Compound & Space group & System & Functional & Seebeck coefficient at 600 K and an electron concentration of 10²⁰ cm⁻³ in the constant relaxation time approximation [μV/K] & CRTA Seebeck coefficient α at a p-type carrier density of 10²⁰ cm⁻³ and 600 K [μV/K] \\
\hline
SrNdON & No. 123 & temperature: 600, doping: 20 & a constant relaxation time in r2SCAN with spin-orbit coupling & -145 & 194 \\
Cu2ZnSiTe4 & No. 25 & temperature: 600, doping: 20 & a constant relaxation time in r2SCAN with spin-orbit coupling & -40 & -8 \\
2H-SnS2 & - & temperature: 600, doping: 20 & a constant relaxation time in r2SCAN with spin-orbit coupling & -265 & 379 \\